* Ba2SrFeS6 (I4/m): r2SCAN volume 25.6 Å³ per atom
* intermetallic La3Sn7 (Cmmm): r2SCAN electrons per atom (filled shells, La 5d) 2.3, band centre from the Fermi level (filled shells, La 5d) -2.36 eV, electrons per atom (filled shells, La 4f) 0.2, band centre from the Fermi level (filled shells, La 4f) -1.19 eV, electrons per atom (filled shells, Sn 5s) 1.5, band centre from the Fermi level (filled shells, Sn 5s) -6.96 eV
* MoRh6Pt2 (C2/m): r2SCAN calculated band gap with spin-orbit coupling 0.00 eV
* delafossite YCuO2 (R-3m), Va_{Y} defect: r2SCAN with HSE06 band edges (remark: further charges may be stable) zero phonon line (electron capture at charge -2) 2.43 eV, relaxation energy (electron capture at charge -2) 0.60 eV, mean phonon energy (electron capture at charge -2) 61 meV, lower bound on the Huang Rhys factor (electron capture at charge -2) 9.8, classical barrier to nonradiative capture (electron capture at charge -2) 1.39 eV, emission peak if radiative (electron capture at charge -2) 1.83 eV
* palladium boride Pd5B (P21/c), (010) facet: r2SCAN (remark: on (010), next to Pd) barrier to splitting adsorbed H2O in r2SCAN 1.07 eV, barrier to splitting gaseous H2O in r2SCAN 0.53 eV, energy of H2O's fragments side by side in r2SCAN 0.10 eV, transition-state energy for splitting H2O in r2SCAN 0.531 eV
* barium magnesium palladium antimonide Ba2MgPd3Sb4 (P-4m2): r2SCAN+rVV10 colour CIELAB (L*) 62, colour CIELAB (a*) 5, colour CIELAB (b*) -6, colour CIELAB (C*) 8
* C9H4N2O4Pb (P21/c): r2SCAN+rVV10 calculated layer band gap 3.55 eV, calculated layer least direct gap 3.56 eV, calculated layer band gap with spin-orbit coupling 3.51 eV
* LaIr6Si4 (P-6m2): r2SCAN wavelength (dip in reflectance) 740 nm, reflectance (dip in reflectance) 45 %
* BaPtCu (P-6m2): r2SCAN interband ε2 (0.5 eV) 4.9, interband ε2 (0.75 eV) 5.1, interband ε2 (1 eV) 6.9, interband ε2 (1.25 eV) 12, interband ε2 (1.5 eV) 11, interband ε2 (2 eV) 11
* thallium radium selenide Tl4RaSe7 (Pc): an independent-particle absorption spectrum (r2SCAN+rVV10, shifted to HSE06's gap) photon energy at which absorption reaches 1 per μm 1.14 eV, long-wave birefringence by independent particles 0.384, spread of the onset of absorption between polarisations 0.31 eV, long-wave refractive index by independent particles 3.05, electronic permittivity by independent particles 9.28, limiting solar efficiency of a film 50 nm thick 16.6 %
* CaZnOS (P63mc), N on O's site: r2SCAN with HSE06 band edges transition level above valence band (+1/0) 0.48 eV, transition level below conduction band (+1/0) 3.56 eV, transition level above valence band (0/-1) 1.85 eV, transition level below conduction band (0/-1) 2.19 eV
* HoRhGe2 (Immm): r2SCAN interband ε2 (0.5 eV) 46, interband ε2 (0.75 eV) 29, interband ε2 (1 eV) 26, interband ε2 (1.25 eV) 22, interband ε2 (1.5 eV) 19, interband ε2 (2 eV) 16
* Ba2EuAlO5 (P21): r2SCAN net moment 0.67 μB per atom
* C24H20Cd2Cl2N12O2 (P-1): HSE06 calculated band gap 2.80 eV
* ordered CdTe0.5Se0.25S0.25 (I-42m), T = 300 K: r2SCAN+rVV10 lattice thermal conductivity 3.3 W/(m K), isotopically pure lattice thermal conductivity 3.3 W/(m K), lattice thermal conductivity in 100 nm grains 1.7 W/(m K), lattice thermal diffusivity 2.5 mm²/s, isochoric heat capacity 1.31 MJ/(m³ K), heat capacity weighted anharmonic linewidth percent of frequency 2.8
* tetragonal InBa₂O₃F (P4/nmm), Sm-for-In substitution: r2SCAN with HSE06 band edges unpaired electrons outside 4f shells (charge +1) 1, unpaired electrons outside 4f shells (charge 0) 0.00